## hexagonal Hf<sub>2</sub>Cr<sub>3</sub>Ir in P6<sub>3</sub>/mmc
r2SCAN results
net spin moment μ<sub>S</sub> from a spin-orbit calculation: 1.61 μB per formula unit

## monoclinic YMo<sub>2</sub>SbO<sub>9</sub> in C2/c
r2SCAN results
first-neighbor distance r(Mo–O): 1.73 Å
first-neighbor distance r(Sb–O): 1.99 Å
first-neighbor distance r(Y–O): 2.30 Å